Q: What does DFT (r2SCAN) give for RuNb4Ta4 (space group I4/mmm)?
A: The magnetic moment is 0.0 μB per atom.

Q: What does r²SCAN+rVV10 give for C18H20CoN4O6 (space group P-1)?
A: The elastic tensor component C44 is 9.7 GPa, the elastic tensor component C55 is 4.5 GPa, the elastic tensor component C66 is 11.1 GPa, the elastic tensor component C14 is -1.3 GPa, the elastic tensor component C15 is -1.9 GPa and the elastic tensor component C16 is 2.9 GPa.

Q: What does hybrid DFT (HSE06) give for Ga8Pb (space group I4/mmm)?
A: The E_form is 0.1 eV per atom.

Q: What does hybrid DFT (HSE06) give for a (210) slab of ZrSr6O8 (space group Fm-3m) (O termination above Sr4O2, from the bulk band edges)?
A: The surface electron affinity is -0.5 eV.